Simulation summary

At the r2SCAN+rVV10 level, Sc2S5 (C2/c) shows a cell volume V (Z = 4) of 536.2 Å³. According to DFT-r2SCAN, Sc5CS4 (I4/mmm) has a cell volume V of 337.6 Å³, a number of atoms in the cell of 20 and a volume per atom of 16.88 Å³. According to DFT-r2SCAN, orthorhombic-I HfO2 (Pbca) has a unit cell volume of 261.6 Å³ and a number of atoms in the cell of 24. At the HISS level, the Sc-Au-Ga compound Sc2AuGa3 (P3m1) shows a unit cell volume (Z = 1) of 109.2 Å³. According to DFT-PBEsol, orthorhombic InS (Pnnm) has a cell volume of 184.6 Å³ and a number of atoms in the cell of 8. At the ωB97X level, ZnCs2SiTe4 (I-42m) shows a volume of the unit cell (Z = 2) of 615.4 Å³. According to DFT-PBE, L12 Ni3Ge has a unit cell volume of 45.80 Å³ and a number of formula units Z of 1. According to DFT-r2SCAN, yttrium silver telluride (YAgTe2) (P-42_1m) has a unit cell volume of 239.4 Å³ and a number of formula units Z of 2. According to DFT-r2SCAN, gadolinium rhodium silicide (GdRh3Si2) (P6/mmm) has a cell volume V of 95.94 Å³, a number of formula units Z of 1 and a volume per atom of 15.99 Å³. According to r2SCAN+rVV10, 3R-Nb2CS2 has a volume of the conventional unit cell (hexagonal axes, Z = 3) of 238.4 Å³. According to r2SCAN+rVV10, CaRh(OH)Te2 (P3m1) has a unit-cell volume (Z = 1) of 116.2 Å³. At the r2SCAN+D3(BJ)-ATM level, strontium calcium oxide (SrCa4O5) (C2/m) shows a volume of the conventional unit cell (20 atoms) of 286.4 Å³. At the DFT-r2SCAN level, actinium iridium arsenide (AcIr2As) (P6_222) shows a unit cell volume of 249.6 Å³ and a number of atoms in the cell of 12. At the DFT (LDA) level, La2Ag4ZnAl (R-3m) shows a conventional cell volume (hexagonal axes, 24 atoms) of 497.4 Å³. At the DFT-r2SCAN level, the V-W compound V4W (I4/m) shows a volume of the unit cell (10 atoms) of 137.8 Å³. At the DFT-PBEsol level, Fe2CoAl4 (I4/mmm) shows a unit-cell volume (Z = 2) of 180.4 Å³ and a volume per atom of 12.89 Å³. According to DFT-r2SCAN, alpha-boron oxide (P3_121) has a conventional cell volume (Z = 3) of 136.8 Å³. According to DFT-HSE06, cobalt diphosphide (P2_1/c) has a cell volume V of 151.8 Å³ and a number of formula units Z of 4. According to DFT (LDA), Mg2AgGaSe4 (I-42m) has a volume of the conventional unit cell of 391.1 Å³ and a number of atoms in the cell of 16. At the DFT-HSE06 level, MgCaGe2P4 (I-4) shows a volume of the unit cell of 366.9 Å³ and a number of atoms in the cell of 16. At the PET-OMat-S (machine-learned potential) level, magnesium mercury zinc selenide (Mg2HgZnSe4) (I-42m) shows a cell volume V of 431.0 Å³ and a number of atoms in the cell of 16. At the r2SCANh level, strontium calcium arsenide (Sr3Ca2As3) (P6_3/mcm) shows a volume of the unit cell (Z = 2) of 469.9 Å³. At the r2SCAN+rVV10 level, indium zirconium bromide (In2ZrBr6) (P4/mnc) shows a unit cell volume of 565.6 Å³ and a number of atoms in the cell of 18. At the PET-OMAD-S (machine-learned potential) level, ZnGePAs (R3m) shows a unit cell volume (hexagonal axes, 12 atoms) of 255.0 Å³. According to DFT (LDA), gold vanadium telluride (Au3VTe4) (P-43m) has a cell volume of 225.2 Å³ and a number of atoms in the cell of 8. According to r2SCAN+U, trirutile nickel antimonate has a unit cell volume of 201.1 Å³, a number of atoms in the cell of 18 and a volume per atom of 11.17 Å³. According to DFT-r2SCAN, Sr2Sc2Ge2O (I4/mmm) has a unit cell volume (14 atoms) of 316.3 Å³ and a volume per atom of 22.59 Å³. At the PET-OMAD-S (machine-learned potential) level, CrNbMo2W2C6 (Cm) shows a cell volume V (Z = 2) of 242.8 Å³ and a volume per atom of 10.12 Å³. At the DFT-r2SCAN level, AlPbB2O5F (Cm) shows a cell volume of 237.0 Å³, a number of atoms in the cell of 20 and a volume per atom of 11.85 Å³. At the DFT-r2SCAN level, Ba2TlSbO6 (P4/mmm) shows a unit cell volume of 152.2 Å³ and a number of atoms in the cell of 10. At the HISS level, barium calcium gold phosphide (BaCaAu2P2) (P-3m1) shows a conventional cell volume (6 atoms) of 137.8 Å³. At the rev-vdW-DF2 level, TlBr (R3m) shows a unit cell volume (hexagonal axes) of 732.1 Å³, a number of atoms in the cell of 18 and a volume per atom of 40.67 Å³.